tetragonal SrLaAlTiO6 in P4mm
functional: r²SCAN
net moment: 0.00 μB per atom

trigonal Co3Al2Si (cobalt aluminum silicide) in P-3m1
functional: r²SCAN
net moment: 0.25 μB per atom

trigonal Cs2KPb3Po(CO3)2F3 in P3m1
functional: r²SCAN
net moment: 0.00 μB per atom

Tl2CuCrS4 in Fddd
functional: r²SCAN
net moment: 0.12 μB per atom

tetragonal BaAg2F4 (barium silver fluoride) in I41/a
functional: r²SCAN
net moment: 0.00 μB per atom

monoclinic Ag2CuPtO4 (silver copper platinum oxide) in P2/m
functional: r²SCAN
net moment: 0.00 μB per atom

monoclinic Tl3Y2USe6 (thallium yttrium uranium selenide) in C2/m
functional: r2SCAN+rVV10
net moment: 0.00 μB per atom

monoclinic CoMnSe4 (cobalt manganese selenide) in P2/m
functional: r2SCAN+rVV10
net moment: 0.43 μB per atom

rhombohedral Tl3WF7 (thallium tungsten fluoride) in R3m
functional: r2SCAN+U
net moment: 0.18 μB per atom

orthorhombic Gd4SiCl6 in Pbam
functional: r2SCAN+rVV10
net moment: 0.00 μB per atom

tetragonal Ni-Pd compound Ni5Pd4 in I4/mmm
functional: r²SCAN
net moment: 0.61 μB per atom

tetragonal Yb-Hf-Rh compound YbHfRh2 in P4/mmm
functional: r²SCAN
net moment: 0.09 μB per atom

cubic Ga6B (gallium boride) in Pm-3m
functional: r²SCAN
net moment: 0.00 μB per atom

orthorhombic K5Li2EuF10 (potassium lithium europium fluoride) in Pnma
functional: r²SCAN
net moment: 0.33 μB per atom

La4Ni3O10 in Cmce
functional: r2SCAN+D3
net moment: 0.24 μB per atom

trigonal CoSn2Si2 (cobalt tin silicide) in P-3
functional: r²SCAN
net moment: 0.00 μB per atom